[r2SCAN] Co2MnNPt in No. 123: colour CIELAB (L*) = 78, colour CIELAB (a*) = -5, colour CIELAB (b*) = 3, colour CIELAB (C*) = 6
[r2SCAN] CMgNa3O7P in No. 11, at 300 K: lattice thermal conductivity = 1.8 W/(m K), isotopically pure lattice thermal conductivity = 1.8 W/(m K), lattice thermal conductivity in 100 nm grains = 1.7 W/(m K), lattice thermal diffusivity = 0.74 mm²/s, isochoric heat capacity = 2.49 MJ/(m³ K)
[r2SCAN] Mo2CrSi6 in C222: electron mass (along a) = 0.53 m_e, electron mass (along b) = 0.54 m_e, electron mass (along c) = 0.92 m_e
[HSE06 + SOC] Ba2Mg2As2O in C2/m, electrons: Seebeck coefficient at 600 K (doping 1e+18 per cm³) = -468 μV/K, Seebeck coefficient at 600 K (doping 1e+19 per cm³) = -274 μV/K, Seebeck coefficient at 600 K (doping 1e+20 per cm³) = -108 μV/K
[r2SCAN] Ag2BeGeS4 in No. 82: powder d = 23.9 pm/V, largest d with pump and harmonic polarised alike = 32.7 pm/V, Miller ratio = 0.147 pm/V
[r2SCAN] CsAc2PtO5 in P4/mbm: energy above hull = 28 meV/atom, cohesive energy = 5.53 eV/atom, density = 9.02 g/cm³, formation energy with spin-orbit coupling = -2.473 eV/atom
[r2SCAN] CoGa5Ir4 in No. 123: states at the Fermi level = 0.19 per eV per atom
[r2SCAN] Mn2Ni15Sc2 in No. 166: calculated band gap = 0.00 eV
[r2SCAN] CoGe4NiY2 in No. 38: volume = 17.6 Å³ per atom
[r2SCAN] antiperovskite Mn3NiN in Pm-3m, (110) surface, ending in MnNiN over 2 Mn: work function = 4.16 eV
[vdW-DF2] bcc elemental magnesium: density of states within about 0.2 eV of the Fermi level = 0.417 states/eV per atom, mean Fermi velocity = 11.75 10⁵ m/s, elastic constant C11 = 26.67 GPa, elastic constant C12 = 33.63 GPa, elastic constant C44 = 30.14 GPa
[r2SCAN] O2RbSc in No. 194: electronic permittivity by r2SCAN = 3.77